Calculated properties

Calculations on Cs11KMg2Ge16 (space group #4) with r2SCAN yield a rigidity modulus of 5 GPa and a modulus of elasticity of 14 GPa.
With r2SCAN, we obtain for Hf2NiCu3Al2 (space group #156) a rigidity modulus of 84.5 GPa, a modulus of elasticity of 214 GPa, a Poisson's ratio σ of 0.27, a density of 9.29 g/cm3, a bulk modulus −V(∂P/∂V) of 152 GPa and a universal anisotropy index (5G_V/G_R + K_V/K_R − 6) of 0.10.
With r2SCAN, we obtain for NdSbO4 (neodymium orthoantimonate) (space group #14) a rigidity modulus of 37.9 GPa, a modulus of elasticity of 105 GPa, a Poisson's ratio σ of 0.39, a density of 6.85 g/cm3, a bulk modulus −V(∂P/∂V) of 154 GPa and a universal anisotropy index (5G_V/G_R + K_V/K_R − 6) of 36.
Calculations on Nb5Al3 (space group #140) with r2SCAN yield a rigidity modulus of 66.3 GPa, a modulus of elasticity of 175 GPa, a Poisson's ratio σ of 0.32, a density of 6.58 g/cm3, a bulk modulus −V(∂P/∂V) of 164 GPa and a universal anisotropy index (5G_V/G_R + K_V/K_R − 6) of 1.6.
Calculations on Ti2O3 (titanium sesquioxide) (space group #15) with r2SCAN+U yield a rigidity modulus of 72 GPa and a modulus of elasticity of 191 GPa. As measured, Ti2O3 (α-Al2O3 type, R-3c) has a shear modulus of 93.92 GPa (300 K, Hill average of single-crystal constants, ultrasonic pulse).
With PBEsol, we obtain for MgGe (space group #123) a rigidity modulus of 18 GPa and a modulus of elasticity of 48 GPa.
Calculations on La2Pd15Ag2 (space group R-3m) with r2SCAN yield a rigidity modulus of 39 GPa and a modulus of elasticity of 107 GPa.
Calculations on Ba2Cu(AsO4)2 (space group #2) with r2SCAN yield a rigidity modulus of 23.9 GPa, a modulus of elasticity of 63.1 GPa, a Poisson's ratio σ of 0.32, a density of 5.14 g/cm3, a bulk modulus −V(∂P/∂V) of 54.1 GPa and a universal anisotropy index (5G_V/G_R + K_V/K_R − 6) of 2.5.
With r2SCAN, we obtain for CdAl4B7 (space group #164) a rigidity modulus of 75 GPa and a modulus of elasticity of 187 GPa.
With r2SCAN, we obtain for Ta2Pd9Al (space group #123) a rigidity modulus of 83.0 GPa, a modulus of elasticity of 220 GPa, a Poisson's ratio σ of 0.32, a density of 12.4 g/cm3, a bulk modulus −V(∂P/∂V) of 208 GPa and a universal anisotropy index (5G_V/G_R + K_V/K_R − 6) of 0.39.
Calculations on SrZn2As2 (space group #164) with r2SCAN yield a rigidity modulus of 38.2 GPa, a modulus of elasticity of 95.0 GPa, a Poisson's ratio σ of 0.24, a density of 5.47 g/cm3, a bulk modulus −V(∂P/∂V) of 61.5 GPa and a universal anisotropy index (5G_V/G_R + K_V/K_R − 6) of 0.41.
With r2SCAN, we obtain for V2SiO7 (space group #205) a rigidity modulus of 51.7 GPa, a modulus of elasticity of 124 GPa, a Poisson's ratio σ of 0.20, a density of 2.97 g/cm3, a bulk modulus −V(∂P/∂V) of 69.8 GPa and a universal anisotropy index (5G_V/G_R + K_V/K_R − 6) of 0.18.